Computed values

## Rh2TeO6 (P42/mnm)
r2SCAN with spin–orbit coupling results
valence spin splitting: 0.00 meV
valence spin splitting coefficient α: 0.00 eV Å
conduction spin splitting: 0.00 meV
conduction spin splitting coefficient α: 0.00 eV Å

## CsRb5Cl6 (C2/m)
r2SCAN with spin–orbit coupling results
valence spin splitting: 0.00 meV
valence spin splitting coefficient α: 0.00 eV Å
conduction spin splitting: 0.00 meV
conduction spin splitting coefficient α: 0.00 eV Å